With GGA-PBEsol, we obtain for Nb2TiMo (Fm-3m) a ρ(300 K) of 20.9 μΩ·cm.
With r²SCAN, we obtain for Mg2Rh3In (Cmmm) a Rh 4d PDOS per atom integrated over occupied states of 8.7, a normalized first moment of the occupied Rh 4d projected density of states about EF of -1.85 eV, an In 5s PDOS per atom integrated over occupied states of 1.1, a normalized first moment of the occupied In 5s projected density of states about EF of -6.29 eV, an In 5p PDOS per atom integrated over occupied states of 2.3 and a normalized first moment of the occupied In 5p projected density of states about EF of -3.32 eV.
With r2SCAN+rVV10, we obtain for CsInP (C2/m) an electric field gradient Vzz at Cs of 7.23 ×10²¹ V/m², an EFG asymmetry (Cs) of 0.45, a Cs quadrupolar coupling magnitude of 0.599 MHz, a highest Cs NQR frequency of 0.126 MHz, an electric field gradient Vzz at In of 4.76 ×10²¹ V/m² and an EFG asymmetry (In) of 1.
With HISS, we obtain for Sn3NO4F3 (R3) (at 2.5 GPa) a lowest zone-centre optic mode frequency (negative when imaginary) of 52.23 cm^-1.
Calculations on Co incorporated on the Zn sublattice (Co(Zn)) in petedunnite (CaZnSi₂O₆) (C2/c) (in the growth that favours it most) with r2SCAN with HSE06 band edges (remark: further charges may be stable) yield a defect formation energy of the +1 charge state for EF at the valence band edge of -2.04 eV, a defect formation energy of the 0 charge state for EF at the valence band edge of -0.02 eV and a defect formation energy of the -1 charge state for EF at the valence band edge of 5.38 eV.
With GGA-PBEsol, we obtain for γ-nickel a current-weighted MFP at 300 K of 70 nm and a net majority-spin polarisation of the electric current of 73 %.
Calculations on the (100) surface of LiZn(CO3)(OH) (Pmn21) (ending in LiZn(CO3)(OH) over LiZn(CO3)(OH), from the bulk band edges) with HSE yield a surface ionization potential of 7.78 eV.
With r²SCAN, we obtain for Y₇Cu₂Te₂ (Imm2) an electric field gradient Vzz at Cu of 2.97 ×10²¹ V/m², an EFG asymmetry (Cu) of 0.48, a Cu quadrupolar coupling magnitude of 15.8 MHz and a highest Cu NQR frequency of 8.19 MHz.
With GGA-PBEsol, we obtain for the (100) surface of TiTaFeCoAs2 (Pmn21) (no spin) a γ_surf of 2.41 J/m².
With r²SCAN, we obtain for Ce₆YO₁₂ (R3̄) a mass per unit volume of 6.42 g cm⁻³, an energy above the convex hull of competing phases of 2 meV per atom and an energy of cohesion of 7.03 eV per atom.
With r2SCAN+rVV10, we obtain for TlGaTe2 (I4/mcm) a root-mean-square displacement of Tl along one axis at 298 K of 0.203 Å, a root-mean-square displacement of Ga along one axis at 298 K of 0.129 Å and a root-mean-square displacement of Te along one axis at 298 K of 0.125 Å.
Calculations on mobile holes (h⁺) in Na₂HPO₃ (disodium hydrogen phosphite) (P2₁/c) with HSE06+SOC (remark: The holes are so heavy that they may hop rather than move in bands, which the calculation assumes) yield a thermopower S with 1e+18 carriers/cm³ at 300 K of 728 μV K⁻¹, a thermopower S with 1e+19 carriers/cm³ at 300 K of 530 μV K⁻¹, a thermopower S with 1e+20 carriers/cm³ at 300 K of 335 μV K⁻¹ and a thermopower S with 1e+21 carriers/cm³ at 300 K of 158 μV K⁻¹.
With r²SCAN, we obtain for Ta₄SiC₂P (P6̄m2) a plasma frequency of 4.25 eV, an rms band velocity at the Fermi level of 6.07 ×10⁵ m/s, a λ × ρ0 of 17.8 ×10⁻¹⁶ Ω m², a lowest plasma frequency ωp of 4.18 eV, a max. plasma freq. of 4.37 eV and an electrical resistivity times electron mean free path (ρ·λ) for transport along the best axis of 16.5 ×10⁻¹⁶ Ω m².
Calculations on PbHg₂ZnSe₄ (Pm) with SevenNet-l3i5 (machine-learned potential) yield an arithmetic mean of the Voigt and Reuss shear moduli of 6.88 GPa, a modulus of elasticity (Hill average) of 19.45 GPa, a Poisson's ratio νH in the Hill approximation of 0.414, an isotropic aggregate VP of 2.658 km/s, a polycrystalline transverse sound velocity of 1.017 km/s and a θD from elastic constants of 109.4 K.
Calculations on a self-localized electron in Al₂Te₅ (C2/m) with r2SCAN+rVV10 (remark: no self-trapped carrier was found) yield a trapping energy of 0.00 eV.
With r²SCAN, we obtain for Pt₃B (Imm2) a mean atoms-in-molecules (AIM) basin volume for Pt of 16.2 Å³ and a mean atoms-in-molecules (AIM) basin volume for B of 5.4 Å³.
With HSE, we obtain for ZnSnAsSb (Cc) a computed smallest direct gap of 0.428 eV and a direction-averaged hole mass mh (harmonic mean) of 0.062 m_0.
Calculations on ZrZnAl₂ (P4/mmm) (on the lattice of ZrAuAl2) with GGA-PBEsol yield a lowest zone-centre optic mode frequency (negative when imaginary) of 135.2 cm^-1.
Calculations on Cs2CePmS4 (P2/m) with r2SCAN+rVV10 yield a total magnetization excluding the 4f moments of promethium of 1 μB per formula unit and a magnetization excluding the Pm 4f moments of 0.047 T.
With r2SCAN with HSE06 band edges, we obtain for a Cu interstitial defect (Cuᵢ) in Ca₄(CN₂)N₂ (Pnma) (remark: further charges may be stable) a ZPL energy for hole capture by the -3 charge state of 2.49 eV, a reorganisation energy λ for hole capture by a centre of charge -3 of 0.84 eV, an avg. phonon energy (h⁺ capture at q = -3) of 69 meV, a classical barrier for nonradiative hole capture in charge state -3 of 0.81 eV, an Eem (radiative h⁺ capture, initial charge -3) of 1.65 eV and a spectral width of the emission at T = 300 K (h⁺ capture, initial q = -3) of 0.61 eV.
Calculations on MnFeCo3PtNi2 (P2/m) (+1.2% biaxial strain in the (001) plane) with PBEsol+DMFT yield a maximum long-time d-shell magnetic moment in the paramagnetic phase of 3.294 μ_B and a largest unscreened (instantaneous) d-shell local moment of 3.519 μ_B.
With r2SCAN+rVV10, we obtain for a-Si₂₀.₇Al₁₀.₅Zr₃.₉O₆₄.₉ (remark: a learned potential made the glass; the cells have voids) a harmonic specific heat at 500 K of 0.890 J/(g K) and a harmonic specific heat at 600 K of 0.943 J/(g K).
Calculations on a-Hf₂₃.₆La₉.₅Zr₅O₄₂.₇N₁₉.₂ with r2SCAN+rVV10 (remark: a learned potential made the glass; this method failed its lab check; its conductivities tend to be low) yield a κAF(600 K) of 0.882 W m-1 K-1.
Calculations on Pm-3m HfIr3(110) on Pm-3m RbAu(110) with r2SCAN+rVV10 with HSE06 band edges (remark: this method failed a lab check: a barrier's change between two metals on one substrate) yield an n-type Schottky barrier height of -0.237 eV and a p-type Schottky barrier height of 0.417 eV.
With SevenNet-l3i5 (machine-learned potential), we obtain for ScAl₃O₆ (P6̄m2) a cell volume per atom of 10.4 Å³/atom.
With r²SCAN, we obtain for Sr₂ZnSbO₆ (R3̄) a hyperbolic spectral bandwidth Δ(ħω) of 0.00 eV and a mean interband ε″ (800–2500 nm) of 4.1.
Calculations on HfMoCr (Imma) with r²SCAN yield a plasma frequency of 2.80 eV, an rms band velocity at the Fermi level of 2.99 ×10⁵ m/s, a λ × ρ0 of 21.0 ×10⁻¹⁶ Ω m², a lowest plasma frequency ωp of 2.22 eV, a max. plasma freq. of 3.21 eV and an electrical resistivity times electron mean free path (ρ·λ) for transport along the best axis of 17.4 ×10⁻¹⁶ Ω m².
With r2SCAN+rVV10, we obtain for C₂H₅O₃Re (P2₁/c) a modulus of elasticity in shear of 5.9 GPa, a Young modulus of 15.4 GPa, a Poisson coefficient of 0.31, a mass per unit volume of 3.81 g cm⁻³, a bulk modulus (K) of 13.3 GPa and a universal anisotropy index A^U of 1.5.
Calculations on NdPaC₂ (P2/m) with HSE (remark: 4f moments left out; the magnetic order is undecided) yield a largest atom-resolved magnetic moment of 0.07 μ_B and a saturation magnetic polarisation Js of 0.05 T.
Calculations on P4/mcc NbTe₄ (100) deposited on P4̄m2 CdZnTe₂ (100) [zincblende (110)] with r2SCAN+rVV10 (remark: this method failed a lab check: work of separation) yield a work of separation of 0.36 J/m².
With r²SCAN, we obtain for Cu₂Au₇ (P3̄1m) a modulus of elasticity in shear of 24.4 GPa, a Young modulus of 69.6 GPa, a Poisson coefficient of 0.42, a mass per unit volume of 17 g cm⁻³, a bulk modulus (K) of 153 GPa and a universal anisotropy index A^U of 1.3.
With r2SCAN+U, we obtain for SrCoTeO₆ (C2) an antiferromagnetic-to-paramagnetic transition temperature of 2.7 K, a MFA critical temperature Tc of 4.0 K, a paramagnetic Curie temperature θp of 1.1 K, a bandwidth of spin-wave excitations of 3.4 meV, a maximum magnon velocity of 0.86 km/s and a lowest magnon velocity of 0.37 km/s.